Hg$_2$ZnSSe$_2$ (space group Imm2) / r²SCAN / D$_{calc}$: 7.042 g/cm3 / mean distance to the closest neighbouring atom: 2.468 Å / lattice parameter a: 4.133 Å / cell length b: 12.60 Å / c-axis length: 5.950 Å / average nearest-neighbor distance at the 4-coordinate Hg site: 2.639 Å
CoMgSb (space group F-43m) / HISS / minimum optical phonon frequency ω$_{min}$ at the Γ point (imaginary modes negative): 197.2 1/cm
CaBr$_4$ (space group P-1) / r²SCAN+rVV10 / E(VB) − E(VB−1): 0.17 eV
Ti4CuGa (space group I422) / PBEsol / minimum optical phonon frequency ω$_{min}$ at the Γ point (imaginary modes negative): 116.4 1/cm
NiRhGa$_2$ (space group P4/mmm) / r²SCAN / L* (CIELAB colour): 72 / colour parameter a*: 3 / CIE b*: 1 / CIE 1976 a,b chroma: 3
Al$_5$C$_3$N (space group P6$_3$mc), C-site vacancy, on the 2b lattice site, (x, y, z) = (1/3, 2/3, 0.98) / r²SCAN with HSE06 band edges (remark: further charges may be stable) / emission linewidth at room temperature for hole capture by the +1 charge state: 0.47 eV
Mn$_3$Fe$_2$V(PO$_4$)$_6$ (space group P1) / HSE06 / calculated electronic band gap: 1.25 eV
Ti5Ni2Cd2 (space group I4/mmm) / r²SCAN / D$_{calc}$: 6.63 g/cm3 / cohesive energy of the solid: 4.07 eV per atom / total DOS at the Fermi energy: 0.625 per eV per atom